Computed values

rock-salt magnesium selenide, at 1.5 GPa by HSE => computed smallest direct gap 3.783 eV; vs measured: MgSe (zinc blende, F-43m) at ambient pressure: band gap 4.05 eV (300 K)
lanthanum oxide fluoride (R-3m, rhombohedral), on the lattice of YOF by HSE06@PBE => computed smallest direct gap 6.409 eV
MgCd2S3 (P3m1, trigonal) by HSE06@PBE => computed smallest direct gap 2.546 eV
CaAlSiH (P3m1, trigonal) by HSE => computed smallest direct gap 1.716 eV